{"formula": "monoclinic Sm2Ta2O7Cl2", "sg": "No. 12", "case": "at a temperature of 300 K", "xc": "r2SCAN", "a-axis lattice thermal conductivity [W/m·K]": 4.0, "b-axis lattice thermal conductivity [W/m·K]": 9.2, "κL,c [W/m·K]": 4.3}
{"formula": "AmI2", "sg": "P21/c", "case": "at 300 K", "xc": "r2SCAN+rVV10", "a-axis lattice thermal conductivity [W/m·K]": 0.50, "b-axis lattice thermal conductivity [W/m·K]": 0.79, "κL,c [W/m·K]": 0.62}
{"formula": "tetragonal BeSnSb2", "sg": "No. 122", "case": "at a temperature of 600 K", "xc": "r2SCAN+rVV10", "lattice thermal conductivity [W/m·K]": 8.9, "lattice contribution to thermal conductivity in the isotopically pure limit [W/m·K]": 9.0, "polycrystalline lattice thermal conductivity (100 nm grain size) [W/m·K]": 3.5, "lattice contribution to the thermal diffusivity [mm²/s]": 6.1, "isochoric heat capacity Cv [MJ/(m³ K)]": 1.45, "heat-capacity-weighted phonon–phonon linewidth in per cent of frequency": 1.3}
{"formula": "monoclinic Sr6Sc2Al4O15", "sg": "No. 5", "case": "at a temperature of 300 K", "xc": "r2SCAN", "a-axis lattice thermal conductivity [W/m·K]": 2.0, "b-axis lattice thermal conductivity [W/m·K]": 2.3, "κL,c [W/m·K]": 2.0}
{"formula": "tetragonal MgZrPt2Sb2", "sg": "No. 122", "case": "at a temperature of 600 K", "xc": "r2SCAN", "lattice thermal conductivity [W/m·K]": 3.9, "lattice contribution to thermal conductivity in the isotopically pure limit [W/m·K]": 3.9, "polycrystalline lattice thermal conductivity (100 nm grain size) [W/m·K]": 2.6, "lattice contribution to the thermal diffusivity [mm²/s]": 2.0, "isochoric heat capacity Cv [MJ/(m³ K)]": 1.91, "heat-capacity-weighted phonon–phonon linewidth in per cent of frequency": 1.7}
{"formula": "monoclinic PtSe2O5", "sg": "No. 15", "case": "at a temperature of 300 K", "xc": "r2SCAN+rVV10", "lattice thermal conductivity [W/m·K]": 3.6, "lattice contribution to thermal conductivity in the isotopically pure limit [W/m·K]": 3.6, "polycrystalline lattice thermal conductivity (100 nm grain size) [W/m·K]": 2.7, "lattice contribution to the thermal diffusivity [mm²/s]": 1.7, "isochoric heat capacity Cv [MJ/(m³ K)]": 2.16, "heat-capacity-weighted phonon–phonon linewidth in per cent of frequency": 1.7}
{"formula": "monoclinic lithium indium molybdate", "sg": "No. 15", "case": "at a temperature of 600 K", "xc": "r2SCAN", "lattice thermal conductivity [W/m·K]": 2.2, "lattice contribution to thermal conductivity in the isotopically pure limit [W/m·K]": 2.2, "polycrystalline lattice thermal conductivity (100 nm grain size) [W/m·K]": 2.0, "lattice contribution to the thermal diffusivity [mm²/s]": 0.66, "isochoric heat capacity Cv [MJ/(m³ K)]": 3.31, "heat-capacity-weighted phonon–phonon linewidth in per cent of frequency": 6.7}
{"formula": "wolframite indium tantalate", "case": "at a temperature of 300 K", "xc": "r2SCAN", "a-axis lattice thermal conductivity [W/m·K]": 13, "b-axis lattice thermal conductivity [W/m·K]": 9.5, "κL,c [W/m·K]": 16}
{"formula": "orthorhombic SrAl2Se4", "sg": "No. 66", "case": "at a temperature of 300 K", "xc": "r2SCAN+rVV10", "lattice thermal conductivity [W/m·K]": 2.7, "lattice contribution to thermal conductivity in the isotopically pure limit [W/m·K]": 2.7, "polycrystalline lattice thermal conductivity (100 nm grain size) [W/m·K]": 1.9, "lattice contribution to the thermal diffusivity [mm²/s]": 1.9, "isochoric heat capacity Cv [MJ/(m³ K)]": 1.43, "heat-capacity-weighted phonon–phonon linewidth in per cent of frequency": 1.3}
{"formula": "monoclinic Sc2OSe2", "sg": "No. 12", "case": "at a temperature of 300 K", "xc": "r2SCAN", "a-axis lattice thermal conductivity [W/m·K]": 5.9, "b-axis lattice thermal conductivity [W/m·K]": 11, "κL,c [W/m·K]": 4.3}
{"formula": "rhombohedral Cs2NaCrF6", "sg": "No. 166", "case": "at a temperature of 300 K", "xc": "r2SCAN+U", "a-axis lattice thermal conductivity [W/m·K]": 1.3, "b-axis lattice thermal conductivity [W/m·K]": 1.3, "κL,c [W/m·K]": 1.1}
{"formula": "Tb3CuSnS7", "sg": "P63", "case": "at 600 K", "xc": "r2SCAN", "lattice thermal conductivity [W/m·K]": 0.65, "lattice contribution to thermal conductivity in the isotopically pure limit [W/m·K]": 0.66, "polycrystalline lattice thermal conductivity (100 nm grain size) [W/m·K]": 0.58, "lattice contribution to the thermal diffusivity [mm²/s]": 0.35, "isochoric heat capacity Cv [MJ/(m³ K)]": 1.89, "heat-capacity-weighted phonon–phonon linewidth in per cent of frequency": 5.9}
{"formula": "monoclinic MgSn(AsO4)2", "sg": "No. 12", "case": "at a temperature of 300 K", "xc": "r2SCAN", "lattice thermal conductivity [W/m·K]": 8.9, "lattice contribution to thermal conductivity in the isotopically pure limit [W/m·K]": 8.9, "polycrystalline lattice thermal conductivity (100 nm grain size) [W/m·K]": 5.8, "lattice contribution to the thermal diffusivity [mm²/s]": 3.7, "isochoric heat capacity Cv [MJ/(m³ K)]": 2.41, "heat-capacity-weighted phonon–phonon linewidth in per cent of frequency": 1.6}
{"formula": "hexagonal Sm3NiGaS7", "sg": "No. 173", "case": "at a temperature of 300 K", "xc": "r2SCAN", "a-axis lattice thermal conductivity [W/m·K]": 1.3, "b-axis lattice thermal conductivity [W/m·K]": 1.3, "κL,c [W/m·K]": 2.5}
{"formula": "orthorhombic silver aluminum telluride", "sg": "No. 31", "case": "at a temperature of 300 K", "xc": "r2SCAN+rVV10", "lattice thermal conductivity [W/m·K]": 1.1, "lattice contribution to thermal conductivity in the isotopically pure limit [W/m·K]": 1.1, "polycrystalline lattice thermal conductivity (100 nm grain size) [W/m·K]": 0.77, "lattice contribution to the thermal diffusivity [mm²/s]": 0.87, "isochoric heat capacity Cv [MJ/(m³ K)]": 1.29, "heat-capacity-weighted phonon–phonon linewidth in per cent of frequency": 5.0}
{"formula": "tetragonal Zn2GeSiP4", "sg": "No. 82", "case": "at a temperature of 600 K", "xc": "r2SCAN", "a-axis lattice thermal conductivity [W/m·K]": 14, "b-axis lattice thermal conductivity [W/m·K]": 14, "κL,c [W/m·K]": 13}
{"formula": "monoclinic CaLaFeTaO6", "sg": "No. 7", "case": "at a temperature of 300 K", "xc": "r2SCAN+U", "a-axis lattice thermal conductivity [W/m·K]": 3.0, "b-axis lattice thermal conductivity [W/m·K]": 2.5, "κL,c [W/m·K]": 2.9}
{"formula": "CaNiF6", "sg": "R-3", "case": "at 300 K", "xc": "r2SCAN+U", "lattice thermal conductivity [W/m·K]": 1.4, "lattice contribution to thermal conductivity in the isotopically pure limit [W/m·K]": 1.4, "polycrystalline lattice thermal conductivity (100 nm grain size) [W/m·K]": 1.3, "lattice contribution to the thermal diffusivity [mm²/s]": 0.53, "isochoric heat capacity Cv [MJ/(m³ K)]": 2.59, "heat-capacity-weighted phonon–phonon linewidth in per cent of frequency": 7.8}
{"formula": "monoclinic Ca2NiPtO6", "sg": "No. 14", "case": "at a temperature of 300 K", "xc": "r2SCAN+U", "remark": "metallic, and in good metals electrons carry most of the heat; the lattice part leaves out scattering by electrons, so may be too high", "a-axis lattice thermal conductivity [W/m·K]": 3.6, "b-axis lattice thermal conductivity [W/m·K]": 3.9, "κL,c [W/m·K]": 4.0}
{"formula": "In4SnSe8", "sg": "R3m", "case": "at 300 K", "xc": "r2SCAN+rVV10", "a-axis lattice thermal conductivity [W/m·K]": 1.6, "b-axis lattice thermal conductivity [W/m·K]": 1.6, "κL,c [W/m·K]": 1.8}
{"formula": "monoclinic MgV2O2F8", "sg": "No. 12", "case": "at a temperature of 300 K", "xc": "r2SCAN+rVV10", "lattice thermal conductivity [W/m·K]": 1.9, "lattice contribution to thermal conductivity in the isotopically pure limit [W/m·K]": 2.0, "polycrystalline lattice thermal conductivity (100 nm grain size) [W/m·K]": 1.8, "lattice contribution to the thermal diffusivity [mm²/s]": 0.84, "isochoric heat capacity Cv [MJ/(m³ K)]": 2.32, "heat-capacity-weighted phonon–phonon linewidth in per cent of frequency": 4.1}
{"formula": "orthorhombic SrYAgSe2S", "sg": "No. 63", "case": "at a temperature of 300 K", "xc": "r2SCAN", "lattice thermal conductivity [W/m·K]": 1.6, "lattice contribution to thermal conductivity in the isotopically pure limit [W/m·K]": 1.6, "polycrystalline lattice thermal conductivity (100 nm grain size) [W/m·K]": 1.2, "lattice contribution to the thermal diffusivity [mm²/s]": 0.98, "isochoric heat capacity Cv [MJ/(m³ K)]": 1.61, "heat-capacity-weighted phonon–phonon linewidth in per cent of frequency": 2.8}
{"formula": "monoclinic PtSiSb", "sg": "No. 14", "case": "at a temperature of 300 K", "xc": "r2SCAN", "lattice thermal conductivity [W/m·K]": 21, "lattice contribution to thermal conductivity in the isotopically pure limit [W/m·K]": 21, "polycrystalline lattice thermal conductivity (100 nm grain size) [W/m·K]": 9.1, "lattice contribution to the thermal diffusivity [mm²/s]": 11, "isochoric heat capacity Cv [MJ/(m³ K)]": 1.92, "heat-capacity-weighted phonon–phonon linewidth in per cent of frequency": 0.50}
{"formula": "rhombohedral Lu6IrO12", "sg": "No. 148", "case": "at a temperature of 300 K", "xc": "r2SCAN", "a-axis lattice thermal conductivity [W/m·K]": 3.7, "b-axis lattice thermal conductivity [W/m·K]": 3.7, "κL,c [W/m·K]": 4.9}